{"formula": "K2Bi2SnS6", "sg": "C2/m", "xc": "r²SCAN+rVV10", "hole effective mass along b [m0]": 0.41, "hole eff. mass (a direction) [m0]": 0.78, "hole effective mass perpendicular to the ab plane [m0]": 6.5}
{"formula": "Sr3Zn3In2", "sg": "Cmcm", "xc": "r2SCAN meta-GGA", "maximum ρλ over the transport axes [×10⁻¹⁶ Ω m²]": 41.9}
{"formula": "SrGa2As2O7", "sg": "R32", "xc": "r2SCAN meta-GGA", "mean Bader atomic volume of strontium [Å³]": 18.4, "mean Bader atomic volume of gallium [Å³]": 8.9, "mean Bader atomic volume of arsenic [Å³]": 19.9, "mean Bader atomic volume of oxygen [Å³]": 16.9}
{"formula": "HfMnB4", "sg": "Cmmm", "xc": "r²SCAN+DMFT at 600 K with a fixed double counting", "share of the density of states projected onto magnetic ions at the poorer gap edge in dynamical mean-field theory (0 if there is no gap or a wide band sets it) [%]": 0.00}